DFT results

1. Fe<sub>2</sub>Co<sub>3</sub>Al (P-3m1, #164), transition: Curie: r2SCAN linear response, Monte Carlo T<sub>C</sub> from linear-response J<sub>ij</sub> 1903 K